Crystal; Symmetry; Method; Result
TeS3O8; C2; GGA-PBEsol; volume of the conventional unit cell (24 atoms) 402.5 Å³
ScMg3Cu8; R3m; r²SCAN; volume of the conventional unit cell (hexagonal axes, Z = 3) 510.8 Å³